HgZn$_3$Te$_4$ (P$\bar{4}$3m); DFT (r2SCAN); electron-phonon coupling λ with 0.1 holes per atom in r2SCAN: 0.26; logarithmic mean energy of the phonons that couple with 0.1 holes per atom in r2SCAN: 7.7 meV; superconducting temperature by anisotropic theory with 0.1 holes per atom in r2SCAN: 0.0 K; superconducting temperature with 0.1 holes per atom in r2SCAN: 0.0 K